Crystal; Space group; Functional; Remark; Result
monoclinic LiCa₂IBr₂ClF; P2₁/m; r2SCAN+rVV10; -; unit cell volume (16 atoms) 402.7 Å³
cubic Na₂CaGe; Fm3̄m; vdW-DF-C09; -; unit cell volume (Z = 4) 379.4 Å³
orthorhombic Pd₂Ga; Pnma; vdW-DF-cx; -; unit cell volume (12 atoms) 173.2 Å³
xenotime-type ScAsO₄; -; DFT (PBEsol); -; "volume of the conventional unit cell 279.3 Å³; number of formula units Z 4; volume per atom 11.64 Å³"
BaPbGe2O6; P4/mmm; MACE-MPA-0 (machine-learned potential); -; "unit cell volume 122.9 Å³; number of formula units Z 1"
hexagonal Sc₇Sn₂B₁₀; P6̄m2; DFT (PBE); -; "unit cell volume 240.5 Å³; number of atoms in the cell 19; volume per atom 12.66 Å³"
tetragonal Ca₂FeTaO₆; P4/mmm; DFT (PBEsol); doubtful; "cell volume V 116.7 Å³; number of atoms in the cell 10"
Cs2PoI6; Fm-3m; optB88-vdW; -; "cell volume 1719 Å³; number of atoms in the cell 36"
tetragonal Fe₄CoRhPd₂; I4/mmm; DFT (r2SCAN); -; "unit cell volume 211.8 Å³; number of formula units Z 2; volume per atom 13.24 Å³"
rhombohedral Ti₃InN; R3̄m; SevenNet-0 (machine-learned potential); -; "cell volume V (hexagonal axes) 222.7 Å³; number of formula units Z 3; volume per atom 14.85 Å³"
orthorhombic Hf₃In₅; Cmmm; DFT (PBEsol); -; conventional cell volume (Z = 2) 338.9 Å³
monoclinic Hg₂CdSeS₂; Cm; DFT (r2SCAN); -; "volume of the unit cell (12 atoms) 323.2 Å³; volume per atom 26.93 Å³"
monoclinic CdZn₂TeSe₂; Cm; Stillinger-Weber (force field); -; unit cell volume (Z = 2) 315.0 Å³
Sn3Ge3Si2C4; P1; MACE-MPA-0 (machine-learned potential); doubtful: it relaxed to a cell whose proportions differ from the given one's by over 8%; "unit-cell volume 206.9 Å³; number of formula units Z 1"
orthorhombic Hg₂Mg₂S₃Se; Pmm2; AM05; -; "unit cell volume 200.0 Å³; number of formula units Z 1"
cubic Li₃Sb; Fm3̄m; PET-OMat-S+D3(BJ) (machine-learned potential); -; "unit-cell volume 256.7 Å³; number of atoms in the cell 16; volume per atom 16.04 Å³"